First-principles data

LaOs2 on InGaAs2(110) by r²SCAN with HSE06 band edges (remark: this method failed its lab check) => barrier height Φ_Bn -0.06 eV, barrier height Φ_Bp 0.58 eV
Mo12As3P (Fm-3) by PET-MAD-S 1.6 (machine-learned potential) => formation energy from the elements -0.1 eV per atom
Pt3Se2 (No. 155) by HSEsol => average volume per atom 18 Å3/atom
Mg2Pt9Ru (No. 123) by PET-OMat-S (machine-learned potential) => average volume per atom 15 Å3/atom
Ca2B8O13(OH)2 (No. 2) by DFT (r2SCAN) => m_e* (11° from [001]) 0.59 m_e, conduction-band effective mass 10° off the ac-plane normal 0.66 m_e, electron effective mass at 10° from the a axis 0.74 m_e
La8Ir3PtTe4 (R-3m) by r²SCAN+rVV10 => elastic stiffness constant C11 106 GPa, elastic stiffness constant C12 43.8 GPa, elastic stiffness constant C13 51.2 GPa, elastic stiffness constant C33 109 GPa, elastic stiffness constant C44 29.4 GPa, elastic stiffness constant C14 -9.4 GPa
LaAuZnSb2 (No. 156) by DFT (r2SCAN) => frequency of the lowest Γ-point optical mode (negative values denote imaginary frequencies) 54.56 cm^-1
K2Pb(OH)6 (No. 148), electrons as charge carriers by HSE06 with spin–orbit coupling => Seebeck coefficient (1e+18 cm⁻³ doping, 900 K) -547 μV K⁻¹, Seebeck coefficient (1e+19 cm⁻³ doping, 900 K) -350 μV K⁻¹, Seebeck coefficient (1e+20 cm⁻³ doping, 900 K) -167 μV K⁻¹
F-43m BeTe(110) on Fd-3m Ge(110), fit 2 by hybrid DFT (HSE06) (remark: this method missed its lab check) => valence band step from the substrate to the film -0.89 eV, conduction band step from the substrate to the film 0.78 eV
amorphous Si61Al30Ti9 oxynitride with 7% N by DFT (r2SCAN) (remark: a learned potential made the glass) => energy of formation per atom -2.821 eV per atom
AcOsSi2 (No. 11) by DFT (r2SCAN) => Fermi-level DOS projected onto Ac 6d orbitals (per eV per Ac atom) 0.42, Fermi-level DOS projected onto Ac 5f orbitals (per eV per Ac atom) 0.11, Fermi-level DOS projected onto Os 5d orbitals (per eV per Os atom) 0.46, Fermi-level DOS projected onto Si 3p orbitals (per eV per Si atom) 0.21
ZnP4 (No. 92), electrons as charge carriers by r²SCAN with spin–orbit coupling (remark: The undoped crystal's own electrons and holes change the coefficient by 10 μV/K or more up to 10¹⁸ per cm³ at 900 K, and the second set's often at heavier doping and lower temperature too. Those values hang on the gap, and on giving electrons and holes the same relaxation time. r2SCAN usually makes a gap too narrow. HSE06 gives these bands a gap of 1.55 eV) => maximum power factor divided by relaxation time at room temperature 12 ×10¹⁰ W/(m K² s), maximum power factor divided by relaxation time at 600 K 35 ×10¹⁰ W/(m K² s), maximum power factor divided by relaxation time at 900 K 59 ×10¹⁰ W/(m K² s)
La6IrSb2 (No. 189) by r²SCAN+rVV10 => average atomic basin volume of lanthanum from Bader analysis 27.5 Å³, average atomic basin volume of iridium from Bader analysis 33.4 Å³, average atomic basin volume of antimony from Bader analysis 40.2 Å³
Mn2GaAl (Pmmm) by DFT (r2SCAN) => interband ε_2 at 0.5 eV 45, interband ε_2 at 0.75 eV 43, interband ε_2 at 1 eV 35, interband ε_2 at 1.25 eV 29, interband ε_2 at 1.5 eV 21, interband ε_2 at 2 eV 16
Ag2NiF4 (No. 55) by r²SCAN+U => energy above hull (E_hull) 0.0 meV per atom, density ρ 6.45 g/cm^3
Zn3Al4 (No. 12) by DFT (r2SCAN) => average atomic basin volume of zinc from Bader analysis 17.2 Å³, average atomic basin volume of aluminum from Bader analysis 14.7 Å³
Ca2Rh5SnB2 (No. 127) by DFT (r2SCAN) => elastic stiffness constant C11 236 GPa, elastic stiffness constant C12 147 GPa, elastic stiffness constant C13 101 GPa, elastic stiffness constant C33 310 GPa, elastic stiffness constant C44 76.1 GPa, elastic stiffness constant C66 71.6 GPa
RbMgTiBr6 (C2/c) by r²SCAN+U+rVV10 => Curie–Weiss temperature 0.036 K
CaRuCuSi2 (No. 22), ordered variant in I-4m2 by hybrid DFT (HSE06) => theoretical VBM–CBM gap 0.0 eV
Y5GaAl2 (No. 140) by DFT (r2SCAN) => electric field gradient (EFG) V_zz at gallium nuclei 1.88 ×10²¹ V/m², quadrupole asymmetry parameter for gallium 0.00, absolute value of eQV_zz/h at the gallium nucleus 7.79 MHz, highest Ga NQR frequency 3.90 MHz, electric field gradient (EFG) V_zz at aluminum nuclei 0.80 ×10²¹ V/m², quadrupole asymmetry parameter for aluminum 0.77
V2NSb (No. 194), at the lattice parameters of V2NAs by hybrid DFT (HSE06) => theoretical VBM–CBM gap 0.0 eV
TiO2 (Pbcn), ion: O, by: vacancy, directions: 1 by HSE06 (on a learned potential's structures, which DFT didn't relax again where its forces were small, with any size correction from that potential's own relaxations, and in HSE06's lattice) => HSE06 migration energy for vacancy-mediated O diffusion along the most favorable pathway 1.30 eV
CsPr(CO3)2 (No. 2) by DFT (r2SCAN) => elastic stiffness constant C24 9.0 GPa, elastic stiffness constant C25 3.0 GPa, elastic stiffness constant C26 -3.1 GPa, elastic stiffness constant C34 -1.2 GPa, elastic stiffness constant C35 1.1 GPa, elastic stiffness constant C36 -1.1 GPa
CsBaSb (P4/nmm) by r²SCAN+rVV10 => average volume per atom 52 Å3/atom
KZnCrF6 (P-31c) by r²SCAN+U => Curie–Weiss temperature -0.67 K
Mg2Cd3STe4 (No. 160) by DFT (PBEsol) => Θ_D (elastic) 176.9 K
Ni3Pt (No. 123) by DFT (r2SCAN) => reflectance at a wavelength of 450 nm 67 %, reflectance at a wavelength of 550 nm 68 %, reflectance at a wavelength of 633 nm 72 %, reflectance at a wavelength of 650 nm 73 %
Cccm SrGa2Te4(110) on R-3m GaGeTe(0001), fit 2 by r²SCAN+rVV10 with HSE06 band edges => valence band step from the substrate to the film -1.18 eV, conduction band step from the substrate to the film -1.14 eV
CdPdTeO6 (No. 163) by DFT (r2SCAN) => energy above hull (E_hull) 0.0 meV per atom, cohesive energy 3.72 eV per atom, density ρ 6.58 g/cm^3, SOC-corrected formation energy -0.991 eV per atom
amorphous cobalt-yttrium-tungsten (75 at.% Co, 20 at.% Y and 5 at.% W) by DFT (r2SCAN) (remark: a learned potential made the glass) => density ρ 7.908 g/cm^3, ΔE_form 0.069 eV per atom
Mg2Pb2S3Se (No. 160) by hybrid DFT (HSE06) => frequency of the lowest Γ-point optical mode (negative values denote imaginary frequencies) -26.30 cm^-1
Hg4ZnSe4Te (Imm2), -1% biaxial strain in the (001) plane by GAM => theoretical VBM–CBM gap 0.0 eV